Computed values

r2SCAN predicts that B20 FeGe (space group P213) (T = 300 K) has a median MFP of heat-carrying phonons of 26 nm, a median heat-carrier speed of 2.7 km s⁻¹ and a median lifetime of heat-carrying phonons of 7.6 ps.
r²SCAN+U gives Sr6InCr(BO3)6 (space group R-3) (T = 300 K) a median MFP of heat-carrying phonons of 26 nm, a median heat-carrier speed of 3.2 km s⁻¹ and a median lifetime of heat-carrying phonons of 7.3 ps.
r2SCAN gives pyrochlore Lu2Ge2O7 (T = 600 K) a median MFP of heat-carrying phonons of 17 nm, a median heat-carrier speed of 3.5 km s⁻¹ and a median lifetime of heat-carrying phonons of 3.2 ps.
r²SCAN+U gives NiCo(TeO3)2 (space group C2) (T = 600 K) a median MFP of heat-carrying phonons of 8.9 nm, a median heat-carrier speed of 2.2 km s⁻¹ and a median lifetime of heat-carrying phonons of 3.7 ps.
r2SCAN predicts that SrCoOSe (space group P63mc) (T = 600 K) has a median MFP of heat-carrying phonons of 12 nm, a median heat-carrier speed of 2.2 km s⁻¹ and a median lifetime of heat-carrying phonons of 5.1 ps.
r2SCAN gives CaTaSbO6 (space group P-31c) (T = 600 K) a median MFP of heat-carrying phonons of 15 nm, a median heat-carrier speed of 2.9 km s⁻¹ and a median lifetime of heat-carrying phonons of 5.4 ps.
r2SCAN gives RaAl4S7 (space group Pmn21) (T = 600 K) a median MFP of heat-carrying phonons of 1.7 nm, a median heat-carrier speed of 1.7 km s⁻¹ and a median lifetime of heat-carrying phonons of 1.2 ps.
r2SCAN gives YAlO2S (space group P4mm) (T = 600 K) a median MFP of heat-carrying phonons of 27 nm, a median heat-carrier speed of 3.7 km s⁻¹ and a median lifetime of heat-carrying phonons of 6.0 ps.